Within r2SCAN meta-GGA, ZnGa2O4 (Imma) is found to have an elastic tensor component C11 of 329 GPa, an elastic tensor component C12 of 108 GPa, an elastic tensor component C13 of 166 GPa, an elastic tensor component C22 of 347 GPa, an elastic tensor component C23 of 168 GPa and an elastic tensor component C33 of 289 GPa.

Within r²SCAN+rVV10, a film of AlInAs2(100) (P-4m2) [zincblende (110)] on CdP2(100) (Pna21) is found to have a W_sep of 0.51 J/m^2, a shortest film–substrate distance of 2.42 Å and an interfacial dipole of 0.42 eV.

Mn3P (I-4) was studied in r2SCAN meta-GGA, where its Im(ε) at 633 nm equals 21.

Within r2SCAN meta-GGA, YZnGa (Imm2) is found to have an E_f of -0.64 eV atom⁻¹.

NbOI2 (niobium oxide diiodide) (C2) (at T = 300 K) was studied in r²SCAN+rVV10, where its 50% quantile of the κL-weighted phonon frequency distribution equals 58 cm^-1 and its 90% quantile of the κL-weighted phonon frequency distribution equals 236 cm^-1.

K5Na(S2O6)2Cl2 (P4/mnc) was studied in r2SCAN meta-GGA, where its r²SCAN bandgap excluding SOC equals 6.26 eV.

Within DFT (PBEsol), Ga2AsSe (P4/mmm) is found to have an E_f of -0.26 eV atom⁻¹.

WN in contact with ZnTe(110) was studied in r2SCAN meta-GGA, where its energy per unit interface area equals -0.62 J/m^2.